DFT results

| crystal | symmetry | functional | result |
|---|---|---|---|
| tetragonal Mg2SiGeAs4 | I-4 | r²SCAN+rVV10 | unit cell volume 380.8 Å³; number of formula units Z 2 |
| rhombohedral BaTcI6 | R-3m | r²SCAN+rVV10 | unit cell volume (hexagonal axes, 24 atoms) 953.5 Å³; volume per atom 39.73 Å³ |
| tetragonal Ti4Rh | I4/m | PBE | unit cell volume (10 atoms) 161.4 Å³; volume per atom 16.14 Å³ |
| orthorhombic Zr2HgN | Cmcm | PBEsol | unit cell volume 262.1 Å³; number of atoms in the cell 16 |